{"compound": "Cs2AgU3Se8", "space_group": "Cm", "method": "r2SCAN+rVV10", "spontaneous magnetization [T]": 0.025, "spin polarization P at the Fermi energy [%]": 86}
{"compound": "Pd6PtAu2", "space_group": "C2/m", "method": "DFT (r2SCAN)", "spontaneous magnetization [T]": 0.18, "spin polarization P at the Fermi energy [%]": -53}
{"compound": "CuInCr4Te8", "space_group": "F-43m", "method": "r2SCAN+rVV10", "spontaneous magnetization [T]": 0.37, "spin polarization P at the Fermi energy [%]": 55}
{"compound": "Eu4OCl6", "space_group": "P63mc", "method": "r2SCAN+rVV10", "spontaneous magnetization [T]": 1.22}
{"compound": "KCaPuCl6", "space_group": "P-31c", "method": "r2SCAN+rVV10", "spontaneous magnetization [T]": 0.21}
{"compound": "Zr3Au2Zn4", "space_group": "C2/m", "method": "DFT (r2SCAN)", "spontaneous magnetization [T]": 0.001, "spin polarization P at the Fermi energy [%]": 2}
{"compound": "C13H9CoNO5", "space_group": "C2/c", "method": "r2SCAN+rVV10", "spontaneous magnetization [T]": 0.11}
{"compound": "VFePt2", "space_group": "Pmmn", "method": "DFT (r2SCAN)", "spontaneous magnetization [T]": 0.33, "spin polarization P at the Fermi energy [%]": -3}
{"compound": "MnNiPtGa", "space_group": "F-43m", "method": "DFT (r2SCAN)", "spontaneous magnetization [T]": 1.01, "spin polarization P at the Fermi energy [%]": -50}
{"compound": "V2OF7", "space_group": "Pc", "method": "r2SCAN+U+rVV10", "spontaneous magnetization [T]": 0.10}
{"compound": "CuMgP4O12", "space_group": "C2/c", "method": "DFT (r2SCAN)", "spontaneous magnetization [T]": 0.056}
{"compound": "LiBaFeF6", "space_group": "P312", "method": "r2SCAN+U", "spontaneous magnetization [T]": 0.44}
{"compound": "Cr5Ga", "space_group": "Cmmm", "method": "DFT (r2SCAN)", "spontaneous magnetization [T]": 0.43, "spin polarization P at the Fermi energy [%]": -31}
{"compound": "Ni2RuRh3", "space_group": "Fddd", "method": "DFT (r2SCAN)", "spontaneous magnetization [T]": 0.37, "spin polarization P at the Fermi energy [%]": 8}
{"compound": "FeCo2Ir", "space_group": "P4/mmm", "method": "DFT (r2SCAN)", "spontaneous magnetization [T]": 1.83, "spin polarization P at the Fermi energy [%]": -31}
{"compound": "BaPdPu2S4", "space_group": "Cmcm", "method": "DFT (r2SCAN)", "spontaneous magnetization [T]": 0.60}